barium tritelluride [Pmma] was studied in r2SCAN+rVV10, where its electric field gradient Vzz at Ba equals -2.85 ×10²¹ V/m², its electric field gradient asymmetry η at the barium nucleus equals 0.03, its absolute value of eQV_zz/h at the barium nucleus equals 16.3 MHz and its highest Ba NQR frequency equals 8.14 MHz.

Within r2SCAN+rVV10, MnZn4Po5 [I-4] is found to have an electric field gradient Vzz at Mn of -0.135 ×10²¹ V/m², an electric field gradient asymmetry η at the manganese nucleus of 0.00, an absolute value of eQV_zz/h at the manganese nucleus of 1.07 MHz, a highest Mn NQR frequency of 0.322 MHz, an electric field gradient Vzz at Zn of -0.26 ×10²¹ V/m² and an electric field gradient asymmetry η at the zinc nucleus of 0.51.

Sc2Sb [I4/mmm] was studied in DFT (r2SCAN), where its electric field gradient Vzz at Sb equals -0.79 ×10²¹ V/m², its electric field gradient asymmetry η at the antimony nucleus equals 0.00, its absolute value of eQV_zz/h at the antimony nucleus equals 10.4 MHz and its highest Sb NQR frequency equals 3.12 MHz.

Within DFT (r2SCAN), Mn6NiPt [P4/mmm] is found to have an electric field gradient Vzz at Ni of 0.02 ×10²¹ V/m².

Within DFT (r2SCAN), Pb2Y2O7 [Fd-3m] is found to have an electric field gradient Vzz at Pb of 28.9 ×10²¹ V/m², an electric field gradient asymmetry η at the lead nucleus of 0.00, an electric field gradient Vzz at Y of -6.83 ×10²¹ V/m² and an electric field gradient asymmetry η at the yttrium nucleus of 0.00.

Within DFT (r2SCAN), Ta4VMo3 [Pmmm] is found to have an electric field gradient Vzz at V of -0.37 ×10²¹ V/m², an electric field gradient asymmetry η at the vanadium nucleus of 0.02, an absolute value of eQV_zz/h at the vanadium nucleus of 0.466 MHz and a highest V NQR frequency of 0.100 MHz.

Ba2Sr5Ca2 [C2/m] was studied in DFT (r2SCAN), where its electric field gradient Vzz at Ba equals 3.57 ×10²¹ V/m², its electric field gradient asymmetry η at the barium nucleus equals 0.83, its absolute value of eQV_zz/h at the barium nucleus equals 20.4 MHz and its highest Ba NQR frequency equals 11.3 MHz.

Within DFT (r2SCAN), LiPbClF2 [Cmcm] is found to have an electric field gradient Vzz at Cl of -1.16 ×10²¹ V/m², an electric field gradient asymmetry η at the chlorine nucleus of 0.35, an absolute value of eQV_zz/h at the chlorine nucleus of 2.30 MHz, a highest Cl NQR frequency of 1.17 MHz, an electric field gradient Vzz at F of -3.12 ×10²¹ V/m² and an electric field gradient asymmetry η at the fluorine nucleus of 0.71.

Within DFT (r2SCAN), ScCoSn [P-62m] is found to have an electric field gradient Vzz at Sc of 1.21 ×10²¹ V/m², an electric field gradient asymmetry η at the scandium nucleus of 0.32, an absolute value of eQV_zz/h at the scandium nucleus of 6.46 MHz, a highest Sc NQR frequency of 1.37 MHz, an electric field gradient Vzz at Sn of 14.8 ×10²¹ V/m² and an electric field gradient asymmetry η at the tin nucleus of 0.41.

Ti11Ni4 [P42/mnm] was studied in DFT (r2SCAN), where its electric field gradient Vzz at Ni equals 1.76 ×10²¹ V/m², its electric field gradient asymmetry η at the nickel nucleus equals 0.50, its absolute value of eQV_zz/h at the nickel nucleus equals 6.91 MHz and its highest Ni NQR frequency equals 3.60 MHz.

Sr2CdBiSb [Cmc2_1] was studied in r2SCAN+rVV10, where its electric field gradient Vzz at Cd equals 4.28 ×10²¹ V/m², its electric field gradient asymmetry η at the cadmium nucleus equals 0.54, its electric field gradient Vzz at Bi equals -41.4 ×10²¹ V/m², its electric field gradient asymmetry η at the bismuth nucleus equals 0.23, its absolute value of eQV_zz/h at the bismuth nucleus equals 423 MHz and its highest Bi NQR frequency equals 70.1 MHz.

Within DFT (r2SCAN), FeRhPt2 [P4/mmm] is found to have an electric field gradient Vzz at Fe of 1.39 ×10²¹ V/m², an electric field gradient asymmetry η at the iron nucleus of 0.00 and an electric field gradient asymmetry η at the rhodium nucleus of 0.00.

Within DFT (r2SCAN), Ta3MoS6 [P6_322] is found to have an electric field gradient Vzz at Mo of 9.91 ×10²¹ V/m², an electric field gradient asymmetry η at the molybdenum nucleus of 0.12, an absolute value of eQV_zz/h at the molybdenum nucleus of 5.27 MHz, a highest Mo NQR frequency of 1.58 MHz, an electric field gradient Vzz at S of 2.41 ×10²¹ V/m² and an electric field gradient asymmetry η at the sulfur nucleus of 0.46.

Within DFT (r2SCAN), Ni15GaGe4 [P4/mmm] is found to have an electric field gradient Vzz at Ga of 0.04 ×10²¹ V/m², an electric field gradient asymmetry η at the gallium nucleus of 0.00, an absolute value of eQV_zz/h at the gallium nucleus of 0.173 MHz and a highest Ga NQR frequency of 0.087 MHz.

Within r2SCAN+rVV10, C13H16I2N4O [P-1] is found to have an electric field gradient Vzz at O of -14.3 ×10²¹ V/m², an electric field gradient asymmetry η at the oxygen nucleus of 0.38, an absolute value of eQV_zz/h at the oxygen nucleus of 8.87 MHz and a highest O NQR frequency of 2.59 MHz.

Within r2SCAN+rVV10, TlMnGaSe3 [P2_1/m] is found to have an electric field gradient Vzz at Tl of 13.6 ×10²¹ V/m², an electric field gradient asymmetry η at the thallium nucleus of 0.55, an electric field gradient Vzz at Mn of 1.09 ×10²¹ V/m², an electric field gradient asymmetry η at the manganese nucleus of 0.45, an absolute value of eQV_zz/h at the manganese nucleus of 8.70 MHz and a highest Mn NQR frequency of 2.52 MHz.